Simulation summary

- YZrGe (P4/nmm): DFT (PBEsol) unit cell volume (6 atoms) 134.2 Å³
- Cr$_2$Fe (Fmmm, orthorhombic): MEAM (force field) volume of the unit cell 142.6 Å³, number of formula units Z 4
- Mg$_5$RhPd$_5$Pb (I-4m2, tetragonal): r2SCAN meta-GGA unit cell volume 387.6 Å³, number of formula units Z 2
- Gd$_2$NH$_2$ (P-3m1, trigonal): r2SCAN meta-GGA cell volume (Z = 1) 66.65 Å³
- Au5Ge (C2/m): PET-MAD-S 1.6 (machine-learned potential) (remark: doubtful) unit cell volume 214.6 Å³, number of formula units Z 2, volume per atom 17.88 Å³
- Mg$_3$SiS$_2$F$_6$ (P-3m1, trigonal): r2SCAN+D3(BJ) unit-cell volume 153.8 Å³, number of atoms in the cell 12, volume per atom 12.81 Å³
- CoPt$_2$IrTe$_6$ (R3m, rhombohedral): DFT (PBEsol) volume of the unit cell (hexagonal axes) 679.5 Å³, number of formula units Z 3
- Sc4Ag2TlAl (R-3m): PET-OMat-S (machine-learned potential) unit cell volume (hexagonal axes, Z = 3) 505.8 Å³
- Pt$_2$PbTe (P-6m2, hexagonal): r2SCAN meta-GGA unit cell volume 88.40 Å³, number of formula units Z 1
- Ti3SnO8 (P2): HSE06 hybrid DFT cell volume (Z = 1) 126.5 Å³
- Sn2S3Te (Ima2): DFT (PBE) volume of the unit cell 641.5 Å³, number of atoms in the cell 24
- AlGaP$_2$ (R3m, rhombohedral): GFN1-xTB (tight binding) cell volume V (hexagonal axes) 263.1 Å³, number of formula units Z 3
- GaSb (P4$_2$/mnm, tetragonal): HISS unit cell volume 239.5 Å³, number of formula units Z 4
- MgGaN (P4/nmm, tetragonal): BEEF-vdW cell volume 78.16 Å³, number of formula units Z 2
- LiBaAs (P6$_3$/mmc, hexagonal): MS2 conventional cell volume (Z = 2) 161.3 Å³
- TiPdGe$_2$ (Pmn2$_1$, orthorhombic): DFT (PBEsol) cell volume (8 atoms) 125.1 Å³
- BaSr$_3$Zn$_2$As$_2$Sb$_2$ (Pm, monoclinic): DFT-LDA conventional cell volume 297.2 Å³, number of formula units Z 1, volume per atom 29.72 Å³
- Ga2InN3 (R3): DFT (PBEsol) cell volume V (hexagonal axes) 456.1 Å³, number of formula units Z 6
- rhombohedral Bi$_2$Se$_3$: r2SCAN meta-GGA cell volume (hexagonal axes) 454.6 Å³, number of formula units Z 3
- AlBiO4 (P3121): DFT (PBEsol) unit cell volume (Z = 3) 275.9 Å³
- CdAlAsTe (R3m): DFT-LDA conventional cell volume (hexagonal axes, Z = 3) 326.0 Å³
- ZrSiO$_4$ (Cmmm, orthorhombic): r2SCAN meta-GGA unit cell volume 123.5 Å³, number of atoms in the cell 12
- HgCdS2 (R3m): Stillinger-Weber (force field) volume of the unit cell (hexagonal axes) 299.8 Å³, number of atoms in the cell 12
- LuSeO$_3$Cl (Pnma, orthorhombic): HSE06 hybrid DFT unit cell volume 435.4 Å³, number of atoms in the cell 24, volume per atom 18.14 Å³